{"formula": "tetragonal CdMnIn4S8", "sg": "#81", "xc": "r2SCAN+rVV10", "mean-field critical temperature [K]": 24, "Curie–Weiss temperature [K]": -30, "magnon bandwidth [meV]": 2.8, "maximum magnon velocity v_max [km/s]": 2.3}
{"formula": "cubic Sr6MnO8", "sg": "#225", "xc": "r2SCAN+U", "mean-field critical temperature [K]": 1.1, "Curie–Weiss temperature [K]": -3.2, "magnon bandwidth [meV]": 0.36, "maximum magnon velocity v_max [km/s]": 0.27}
{"formula": "Sc6ZnBi2", "sg": "P-62m", "xc": "r²SCAN", "mean-field critical temperature [K]": 931, "Curie–Weiss temperature [K]": 917, "magnon bandwidth [meV]": 870}
{"formula": "Li2VCl4", "sg": "Cmmm", "xc": "r2SCAN+U", "mean-field critical temperature [K]": 64, "Curie–Weiss temperature [K]": -68, "magnon bandwidth [meV]": 11, "maximum magnon velocity v_max [km/s]": 6.0, "min. magnon speed [km/s]": 0.67}
{"formula": "orthorhombic BaMg2MnSe4", "sg": "#63", "xc": "r²SCAN", "mean-field critical temperature [K]": 254, "Curie–Weiss temperature [K]": -299, "magnon bandwidth [meV]": 29}
{"formula": "tetragonal Sr2CuRhO6", "sg": "#87", "xc": "r²SCAN", "mean-field critical temperature [K]": 517, "magnon bandwidth [meV]": 305}
{"formula": "monoclinic GeVTe6", "sg": "#12", "xc": "r2SCAN+rVV10", "mean-field critical temperature [K]": 115, "Curie–Weiss temperature [K]": 95, "magnon bandwidth [meV]": 113, "maximum magnon velocity v_max [km/s]": 10}
{"formula": "trigonal TiCrGeC", "sg": "#164", "xc": "r²SCAN", "mean-field critical temperature [K]": 1100, "magnon bandwidth [meV]": 400}
{"formula": "orthorhombic NiC2N4H2", "sg": "#58", "xc": "r²SCAN", "mean-field critical temperature [K]": 67, "Curie–Weiss temperature [K]": 67, "magnon bandwidth [meV]": 28}
{"formula": "Ti4VZn", "sg": "C2/m", "xc": "r²SCAN", "mean-field critical temperature [K]": 544, "Curie–Weiss temperature [K]": -544}
{"formula": "orthorhombic C6H8MnN8O4", "sg": "#58", "xc": "r2SCAN+rVV10", "mean-field critical temperature [K]": 24, "Curie–Weiss temperature [K]": -24, "magnon bandwidth [meV]": 2.5, "maximum magnon velocity v_max [km/s]": 2.1}
{"formula": "Sc5SnSi2", "sg": "I4/mcm", "xc": "r²SCAN", "mean-field critical temperature [K]": 44, "Curie–Weiss temperature [K]": 41}